| formula | space group | system | method | remark | result |
|---|---|---|---|---|---|
| SnMnTl$_2$Cl$_6$ | R-3, no. 148 | (11-20) surface, 11.1 Å thick layer | HSE06 | not the ground state | largest on-site spin moment 4.527 μ_B |
| Rb2Co2NiS4 | Fmmm | - | HSE12s | - | largest on-site spin moment 1.104 μ_B |
| Sr2FeNbO6 | P21/c | (010) surface, 5.6 Å film | HSE06 | not the ground state | largest on-site spin moment 3.904 μ_B |
| CrNiF$_6$ | R-3, no. 148 | keeping the NiMoF$_6$ lattice | r²SCAN | - | largest on-site spin moment 1.825 μ_B |
| OsCsF$_6$ | R-3, no. 148 | - | r²SCAN+SOC | - | largest on-site spin moment 2.217 μ_B; maximum absolute site-resolved orbital moment m$_{orb}$ 0.101 μ_B |
| RuCa$_2$LiO$_6$ | I4/m, no. 87 | uniaxial strain ∥ [110]: -0.8% | HSE06 | doubtful: the cells may differ in a second way, such as a distortion that only some of them made, so their differences needn't come from the stated change | largest on-site spin moment 0.564 μ_B; strain energy E$_s$ -19.34 meV atom⁻¹; uniaxial stress (tension positive) 0.587 GPa |
| orthorhombic CrSiO3 | Pmma | - | rev-vdW-DF2 | not the ground state | largest on-site spin moment 3.576 μ_B |
| BaGeOsO6 | P312 | neutral Cu interstitial, 27-atom cell | HSE06 | doubtful: differences from other cells or methods may come from unequal k-meshes, smearings or other settings | largest on-site spin moment 0.975 μ_B |
| NdSeF | Cmme | on the lattice of NdTeF | PBEsol | - | largest on-site spin moment 2.970 μ_B |
| TaSmNaKO$_5$ | P4/nmm, no. 129 | - | PBEsol | - | largest on-site spin moment 4.994 μ_B |
| CuSr$_2$F$_8$ | C2/m, no. 12 | - | GAM | - | largest on-site spin moment 0.496 μ_B |
| Ru$_2$CaS$_2$O$_4$ | C2, no. 5 | - | HSE06 | doubtful | largest on-site spin moment 1.924 μ_B |
| monoclinic UCu<sub>2</sub>P<sub>2</sub>O<sub>10</sub> | C2/m | (010) biaxial strain, ε<sub>∥</sub> = +3%, ε<sub>⊥</sub> = 0 | r²SCAN | - | largest on-site spin moment 0.708 μ_B; strain energy E$_s$ 14.17 meV atom⁻¹; mean in-plane stress (negative in compression) 5.428 GPa |
| VMoSe$_4$ | P-6m2, no. 187 | - | mBEEF | - | largest on-site spin moment 1.287 μ_B |
| AmOBr | - | 2D sheet, biaxially strained in plane by +2.25% | TM | - | largest on-site spin moment 5.986 μ_B |
| CuSrBaO$_3$ | Pmmm, no. 47 | SL with (m, n) = (1, 1) | r²SCAN | doubtful | largest on-site spin moment 0.154 μ_B |
| VMgF$_6$ | Cm, no. 8 | - | HSE06 | - | largest on-site spin moment 0.825 μ_B; energy relative to the C2/m ordering with 100% unlike pairs 81.29 meV atom⁻¹ |
| MnTlAgTe$_2$ | F222, no. 22 | pressure: 1.5 GPa | HSE06 | - | largest on-site spin moment 4.413 μ_B |